Compound	Symmetry	Functional	Remark	Formation energy [eV per atom]
monoclinic potassium hexachlorotellurate	-	r2SCAN+rVV10	-	-1.5
BiAu2Pd9	P4/mmm, tetragonal	r2SCAN	-	-0.1
Sr4GeN4	P2_1/c, monoclinic	r2SCAN	-	-0.8
Sn2InCa8	C2/m, monoclinic	r2SCAN	-	-0.5
AlNb3C	Cmcm, orthorhombic	PBEsol	-	-0.5
LaSeO3F	P-1, triclinic	r2SCAN	-	-2.5
CrAgTe2	Cm, monoclinic	MACE-MPA-0 (machine-learned potential)	not the ground state	-0.2
BiIn2Al2AsSb2	Fmm2, orthorhombic	HSE06	-	-0.2
GaIrRuCa2Si	Pmm2, orthorhombic	r2SCAN	-	-0.7
beryllium acetylide	P4_2/mnm, tetragonal	PET-OMAD-S (machine-learned potential)	doubtful: it includes the strain energy of another functional's geometry	0.9
Bi2CeLi3	P-3m1, trigonal	PET-OMat-S (machine-learned potential)	-	-0.6
AgLuSSe	R-3m, rhombohedral	r2SCAN	-	-1.4
ZrSi3C4	P-4m2	PBEsol	-	-0.1
Rh2WO6	P321	r2SCANh	-	-1.5
La2PdAl	R3m	r2SCAN	-	-0.6
CeP6N12H4	Fmm2	r2SCAN	-	-0.6